crystal; space group; case; method; result
C5FeO5; C2/c; at 8 GPa; HSE06+BSE; "lowest optically allowed excitonic transition energy 2.954 eV; RI at 589 nm (incl. excitons) 2.042"
orthorhombic K2PdH3Cl; Amm2; -; HSE06+BSE; "lowest optically allowed excitonic transition energy 2.565 eV; absorption edge at α = 10 μm⁻¹ 2.411 eV"